First-principles data

[r²SCAN] silver lanthanum tungstate (C2/m, monoclinic): mean Bader basin volume (Ag) = 20.3 Å³, mean Bader basin volume (La) = 17.7 Å³, mean Bader basin volume (W) = 9.1 Å³, mean Bader basin volume (O) = 13.7 Å³
[r2SCAN+rVV10] SrLuCuTe3 (Cmcm): mean Bader basin volume (Sr) = 20.3 Å³, mean Bader basin volume (Lu) = 15.4 Å³, mean Bader basin volume (Cu) = 15.8 Å³, mean Bader basin volume (Te) = 40.0 Å³
[r2SCAN+rVV10] C14H11O4Rb (C2/c, monoclinic): mean Bader basin volume (Rb) = 26.2 Å³, mean Bader basin volume (H) = 6.0 Å³, mean Bader basin volume (C) = 10.2 Å³, mean Bader basin volume (O) = 17.2 Å³
[r²SCAN] TiNb2Rh3 (Cmmm, orthorhombic): mean Bader basin volume (Ti) = 9.2 Å³, mean Bader basin volume (Nb) = 14.0 Å³, mean Bader basin volume (Rh) = 18.4 Å³